r2SCAN+rVV10 predicts that amorphous Sb$_{30}$Se$_{70}$ (remark: this method failed its lab check; its conductivities tend to be low) has a thermal conductivity at 600 K from Allen-Feldman theory of 0.158 W/m-K.

r2SCAN+rVV10 predicts that amorphous In73Si14W13 oxide (remark: a learned potential made the glass; this method failed its lab check; its conductivities tend to be low) has a thermal conductivity at 600 K from Allen-Feldman theory of 0.749 W/m-K.

r2SCAN+rVV10 gives amorphous Si58Al33Ti9 oxide (remark: a learned potential made the glass; this method failed its lab check; its conductivities tend to be low) a thermal conductivity at 100 K from Allen-Feldman theory of 0.449 W/m-K, a thermal conductivity at 150 K from Allen-Feldman theory of 0.632 W/m-K, a thermal conductivity at 200 K from Allen-Feldman theory of 0.762 W/m-K, a thermal conductivity at 250 K from Allen-Feldman theory of 0.856 W/m-K, a thermal conductivity at 400 K from Allen-Feldman theory of 1.02 W/m-K and a thermal conductivity at 500 K from Allen-Feldman theory of 1.08 W/m-K.

r2SCAN+rVV10 gives amorphous 50.3ZnO·29.9GeO$_{2}$·10.2In$_{2}$O$_{3}$·9.6Al$_{2}$O$_{3}$ (remark: a learned potential made the glass; this method failed its lab check; its conductivities tend to be low) a thermal conductivity at 600 K from Allen-Feldman theory of 0.821 W/m-K.

r2SCAN+rVV10 predicts that amorphous 65.5HfO$_{2}$·14.5Y$_{2}$O$_{3}$·6.7Al$_{2}$O$_{3}$·13.3TiO$_{2}$ (remark: a learned potential made the glass; this method failed its lab check; its conductivities tend to be low) has a thermal conductivity at 100 K from Allen-Feldman theory of 0.409 W/m-K, a thermal conductivity at 150 K from Allen-Feldman theory of 0.574 W/m-K, a thermal conductivity at 200 K from Allen-Feldman theory of 0.697 W/m-K, a thermal conductivity at 250 K from Allen-Feldman theory of 0.787 W/m-K, a thermal conductivity at 400 K from Allen-Feldman theory of 0.931 W/m-K and a thermal conductivity at 500 K from Allen-Feldman theory of 0.976 W/m-K.

r2SCAN+rVV10 gives amorphous Si$_{20}$C$_{72}$H$_{8}$ (at.%, 2.715 g/cc) (remark: a learned potential made the glass; this method failed its lab check; its conductivities tend to be low) a thermal conductivity at 600 K from Allen-Feldman theory of 1.60 W/m-K.

r2SCAN+rVV10 predicts that amorphous Ge$_{25}$Sb$_{9}$Te$_{5}$Se$_{61}$ (remark: a learned potential made the glass; this method failed its lab check; its conductivities tend to be low) has a thermal conductivity at 100 K from Allen-Feldman theory of 0.129 W/m-K, a thermal conductivity at 150 K from Allen-Feldman theory of 0.137 W/m-K, a thermal conductivity at 200 K from Allen-Feldman theory of 0.141 W/m-K, a thermal conductivity at 250 K from Allen-Feldman theory of 0.143 W/m-K, a thermal conductivity at 400 K from Allen-Feldman theory of 0.145 W/m-K and a thermal conductivity at 500 K from Allen-Feldman theory of 0.146 W/m-K.

r2SCAN+rVV10 predicts that amorphous Si34Ga20Te30Se16 (remark: a learned potential made the glass; this method failed its lab check; its conductivities tend to be low) has a thermal conductivity at 600 K from Allen-Feldman theory of 0.171 W/m-K.

r2SCAN+rVV10 predicts that amorphous Sb$_{43}$Te$_{57}$ (remark: a learned potential made the glass; this method failed its lab check; its conductivities tend to be low) has a thermal conductivity at 600 K from Allen-Feldman theory of 0.161 W/m-K.

r2SCAN+rVV10 gives amorphous Nb62Ti20Si7Te11 oxide (remark: a learned potential made the glass; this method failed its lab check; its conductivities tend to be low) a thermal conductivity at 100 K from Allen-Feldman theory of 0.398 W/m-K, a thermal conductivity at 150 K from Allen-Feldman theory of 0.547 W/m-K, a thermal conductivity at 200 K from Allen-Feldman theory of 0.653 W/m-K, a thermal conductivity at 250 K from Allen-Feldman theory of 0.729 W/m-K, a thermal conductivity at 400 K from Allen-Feldman theory of 0.858 W/m-K and a thermal conductivity at 500 K from Allen-Feldman theory of 0.901 W/m-K.

r2SCAN+rVV10 gives amorphous 65ZnO·25GeO$_{2}$·10WO$_{3}$ (remark: a learned potential made the glass; this method failed its lab check; its conductivities tend to be low) a thermal conductivity at 100 K from Allen-Feldman theory of 0.402 W/m-K, a thermal conductivity at 150 K from Allen-Feldman theory of 0.506 W/m-K, a thermal conductivity at 200 K from Allen-Feldman theory of 0.571 W/m-K, a thermal conductivity at 250 K from Allen-Feldman theory of 0.615 W/m-K, a thermal conductivity at 400 K from Allen-Feldman theory of 0.684 W/m-K and a thermal conductivity at 500 K from Allen-Feldman theory of 0.706 W/m-K.

r2SCAN+rVV10 gives amorphous Ge$_{33}$Se$_{67}$ (remark: a learned potential made the glass; this method failed its lab check; its conductivities tend to be low) a thermal conductivity at 100 K from Allen-Feldman theory of 0.135 W/m-K, a thermal conductivity at 150 K from Allen-Feldman theory of 0.146 W/m-K, a thermal conductivity at 200 K from Allen-Feldman theory of 0.151 W/m-K, a thermal conductivity at 250 K from Allen-Feldman theory of 0.154 W/m-K, a thermal conductivity at 400 K from Allen-Feldman theory of 0.157 W/m-K and a thermal conductivity at 500 K from Allen-Feldman theory of 0.158 W/m-K.

r2SCAN+rVV10 gives amorphous 47.1Bi$_{2}$O$_{3}$·52.9BaO (remark: a learned potential made the glass; this method failed its lab check; its conductivities tend to be low) a thermal conductivity at 100 K from Allen-Feldman theory of 0.259 W/m-K, a thermal conductivity at 150 K from Allen-Feldman theory of 0.320 W/m-K, a thermal conductivity at 200 K from Allen-Feldman theory of 0.361 W/m-K, a thermal conductivity at 250 K from Allen-Feldman theory of 0.388 W/m-K, a thermal conductivity at 400 K from Allen-Feldman theory of 0.429 W/m-K and a thermal conductivity at 500 K from Allen-Feldman theory of 0.440 W/m-K.

r2SCAN+rVV10 predicts that amorphous As20Te80 (remark: a learned potential made the glass; this method failed its lab check; its conductivities tend to be low) has a thermal conductivity at 100 K from Allen-Feldman theory of 0.132 W/m-K, a thermal conductivity at 150 K from Allen-Feldman theory of 0.136 W/m-K, a thermal conductivity at 200 K from Allen-Feldman theory of 0.138 W/m-K, a thermal conductivity at 250 K from Allen-Feldman theory of 0.138 W/m-K, a thermal conductivity at 400 K from Allen-Feldman theory of 0.139 W/m-K and a thermal conductivity at 500 K from Allen-Feldman theory of 0.139 W/m-K.

r2SCAN+rVV10 gives amorphous La60Al21Hf19 oxide (remark: a learned potential made the glass; this method failed its lab check; its conductivities tend to be low) a thermal conductivity at 600 K from Allen-Feldman theory of 0.831 W/m-K.

r2SCAN+rVV10 predicts that amorphous 86.4ZrO$_{2}$·13.6Al$_{2}$O$_{3}$ (remark: a learned potential made the glass; this method failed its lab check; its conductivities tend to be low) has a thermal conductivity at 600 K from Allen-Feldman theory of 1.22 W/m-K.

r2SCAN+rVV10 predicts that amorphous (In$_{2}$O$_{3}$)$_{0.575}$(SnO$_{2}$)$_{0.425}$ (remark: a learned potential made the glass; this method failed its lab check; its conductivities tend to be low) has a thermal conductivity at 600 K from Allen-Feldman theory of 0.894 W/m-K.

r2SCAN+rVV10 gives amorphous As$_{19}$Sb$_{31}$Se$_{50}$ (remark: a learned potential made the glass; this method failed its lab check; its conductivities tend to be low) a thermal conductivity at 600 K from Allen-Feldman theory of 0.161 W/m-K.

r2SCAN+rVV10 predicts that amorphous Ge$_{20}$Sb$_{22}$Te$_{27}$Se$_{31}$ (remark: a learned potential made the glass; this method failed its lab check; its conductivities tend to be low) has a thermal conductivity at 100 K from Allen-Feldman theory of 0.141 W/m-K, a thermal conductivity at 150 K from Allen-Feldman theory of 0.148 W/m-K, a thermal conductivity at 200 K from Allen-Feldman theory of 0.151 W/m-K, a thermal conductivity at 250 K from Allen-Feldman theory of 0.152 W/m-K, a thermal conductivity at 400 K from Allen-Feldman theory of 0.154 W/m-K and a thermal conductivity at 500 K from Allen-Feldman theory of 0.154 W/m-K.

r2SCAN+rVV10 predicts that amorphous Si$_{72}$N$_{5}$H$_{23}$ (at.%, 2.150 g/cc) (remark: a learned potential made the glass; this method failed its lab check; its conductivities tend to be low) has a thermal conductivity at 600 K from Allen-Feldman theory of 0.617 W/m-K.

r2SCAN+rVV10 gives amorphous Ge$_{16}$Se$_{75}$S$_{9}$ (remark: a learned potential made the glass; this method failed its lab check; its conductivities tend to be low) a thermal conductivity at 600 K from Allen-Feldman theory of 0.128 W/m-K.

r2SCAN+rVV10 predicts that amorphous Ga12Se53S35 (remark: a learned potential made the glass; this method failed its lab check; its conductivities tend to be low) has a thermal conductivity at 600 K from Allen-Feldman theory of 0.149 W/m-K.

r2SCAN+rVV10 gives amorphous Sb$_{53}$Te$_{26}$Se$_{21}$ (remark: a learned potential made the glass; this method failed its lab check; its conductivities tend to be low) a thermal conductivity at 100 K from Allen-Feldman theory of 0.156 W/m-K, a thermal conductivity at 150 K from Allen-Feldman theory of 0.162 W/m-K, a thermal conductivity at 200 K from Allen-Feldman theory of 0.165 W/m-K, a thermal conductivity at 250 K from Allen-Feldman theory of 0.166 W/m-K, a thermal conductivity at 400 K from Allen-Feldman theory of 0.167 W/m-K and a thermal conductivity at 500 K from Allen-Feldman theory of 0.168 W/m-K.

r2SCAN+rVV10 gives amorphous 45SnO$_{2}$·40ZnO·15WO$_{3}$ (remark: a learned potential made the glass; this method failed its lab check; its conductivities tend to be low) a thermal conductivity at 100 K from Allen-Feldman theory of 0.416 W/m-K, a thermal conductivity at 150 K from Allen-Feldman theory of 0.543 W/m-K, a thermal conductivity at 200 K from Allen-Feldman theory of 0.629 W/m-K, a thermal conductivity at 250 K from Allen-Feldman theory of 0.687 W/m-K, a thermal conductivity at 400 K from Allen-Feldman theory of 0.780 W/m-K and a thermal conductivity at 500 K from Allen-Feldman theory of 0.808 W/m-K.

r2SCAN+rVV10 gives amorphous 53Al$_{2}$O$_{3}$·17.9Y$_{2}$O$_{3}$·29.1HfO$_{2}$ (remark: a learned potential made the glass; this method failed its lab check; its conductivities tend to be low) a thermal conductivity at 100 K from Allen-Feldman theory of 0.422 W/m-K, a thermal conductivity at 150 K from Allen-Feldman theory of 0.628 W/m-K, a thermal conductivity at 200 K from Allen-Feldman theory of 0.787 W/m-K, a thermal conductivity at 250 K from Allen-Feldman theory of 0.905 W/m-K, a thermal conductivity at 400 K from Allen-Feldman theory of 1.10 W/m-K and a thermal conductivity at 500 K from Allen-Feldman theory of 1.17 W/m-K.

r2SCAN+rVV10 predicts that amorphous Si83Zr17 oxynitride with 16% N (remark: a learned potential made the glass; this method failed its lab check; its conductivities tend to be low) has a thermal conductivity at 600 K from Allen-Feldman theory of 0.998 W/m-K.

r2SCAN+rVV10 gives amorphous Ge$_{31}$Sb$_{30}$Se$_{34}$S$_{5}$ (remark: a learned potential made the glass; this method failed its lab check; its conductivities tend to be low) a thermal conductivity at 600 K from Allen-Feldman theory of 0.163 W/m-K.

r2SCAN+rVV10 gives amorphous As5Se95 (remark: a learned potential made the glass; this method failed its lab check; its conductivities tend to be low) a thermal conductivity at 100 K from Allen-Feldman theory of 0.124 W/m-K, a thermal conductivity at 150 K from Allen-Feldman theory of 0.130 W/m-K, a thermal conductivity at 200 K from Allen-Feldman theory of 0.132 W/m-K, a thermal conductivity at 250 K from Allen-Feldman theory of 0.133 W/m-K, a thermal conductivity at 400 K from Allen-Feldman theory of 0.135 W/m-K and a thermal conductivity at 500 K from Allen-Feldman theory of 0.135 W/m-K.

r2SCAN+rVV10 predicts that amorphous 57.1SnO$_{2}$·33GeO$_{2}$·9.9In$_{2}$O$_{3}$ (remark: a learned potential made the glass; this method failed its lab check; its conductivities tend to be low) has a thermal conductivity at 100 K from Allen-Feldman theory of 0.417 W/m-K, a thermal conductivity at 150 K from Allen-Feldman theory of 0.554 W/m-K, a thermal conductivity at 200 K from Allen-Feldman theory of 0.647 W/m-K, a thermal conductivity at 250 K from Allen-Feldman theory of 0.713 W/m-K, a thermal conductivity at 400 K from Allen-Feldman theory of 0.818 W/m-K and a thermal conductivity at 500 K from Allen-Feldman theory of 0.850 W/m-K.

r2SCAN+rVV10 gives amorphous 56ZrO$_{2}$·44TiO$_{2}$ (remark: a learned potential made the glass; this method failed its lab check; its conductivities tend to be low) a thermal conductivity at 100 K from Allen-Feldman theory of 0.493 W/m-K, a thermal conductivity at 150 K from Allen-Feldman theory of 0.721 W/m-K, a thermal conductivity at 200 K from Allen-Feldman theory of 0.887 W/m-K, a thermal conductivity at 250 K from Allen-Feldman theory of 1.01 W/m-K, a thermal conductivity at 400 K from Allen-Feldman theory of 1.19 W/m-K and a thermal conductivity at 500 K from Allen-Feldman theory of 1.25 W/m-K.

r2SCAN+rVV10 predicts that amorphous 42TiO$_{2}$·58TeO$_{2}$ (remark: a learned potential made the glass; this method failed its lab check; its conductivities tend to be low) has a thermal conductivity at 600 K from Allen-Feldman theory of 0.772 W/m-K.

r2SCAN+rVV10 predicts that amorphous Si72La28 oxide (remark: a learned potential made the glass; this method failed its lab check; its conductivities tend to be low) has a thermal conductivity at 100 K from Allen-Feldman theory of 0.351 W/m-K, a thermal conductivity at 150 K from Allen-Feldman theory of 0.464 W/m-K, a thermal conductivity at 200 K from Allen-Feldman theory of 0.545 W/m-K, a thermal conductivity at 250 K from Allen-Feldman theory of 0.604 W/m-K, a thermal conductivity at 400 K from Allen-Feldman theory of 0.712 W/m-K and a thermal conductivity at 500 K from Allen-Feldman theory of 0.752 W/m-K.